First-principles data

formula  symmetry  system  theory  result
gamma-GaSe  -  As incorporated on the Se sublattice (As_Se), lattice site 3a (0 0 0.48), growth environment most favourable for its incorporation  r2SCAN+rVV10 with HSE06 band edges  formation energy with Fermi level at valence band top (charge 0) 1.30 eV; formation energy with Fermi level at valence band top (charge -1) 1.36 eV
Sr₂PtCu₂  Immm, no. 71  -  r²SCAN  states at the Fermi level per eV per atom of its element (Sr 4d) 0.60; states at the Fermi level per eV per atom of its element (Pt 5d) 0.18; states at the Fermi level per eV per atom of its element (Cu 3d) 0.082